DFT results

| Compound | Symmetry | System | Method | Remark | Result |
|---|---|---|---|---|---|
| Ca2CdCl8Sn | P2/m | - | r2SCAN+rVV10 | - | VBM-referenced center of mass of the occupied Cl 3p partial DOS -2.60 eV |
| LaPd6Te2(100) slab | I4mm | 4.1 Å film | r2SCAN | - | DOS within ~0.2 eV of E_F 0.558 states/eV per atom |
| MgSb2Sr | Pnma | - | r2SCAN+rVV10 | - | EFG V_zz (Sr) -0.72 ×10²¹ V/m²; (V_xx − V_yy)/V_zz at the Sr site 0.79; absolute value of eQV_zz/h at the strontium nucleus 5.30 MHz; maximum strontium nuclear quadrupole resonance (NQR) frequency 0.836 MHz; EFG V_zz (Mg) -0.06 ×10²¹ V/m² |
| AlBa3O5 | Pnma | temperature: 300 | Boltzmann equation in r2SCAN | without scattering by spins | BTE-calculated mean phonon thermal conductivity κ_ph at 300 K using the r²SCAN functional 1.70 W m-1 K-1; smallest principal value of the lattice thermal conductivity tensor at 300 K from the Boltzmann transport equation with r²SCAN 1.54 W m-1 K-1; ratio of largest to smallest principal lattice thermal conductivity at 300 K from the phonon Boltzmann equation at the r²SCAN level 1.22 |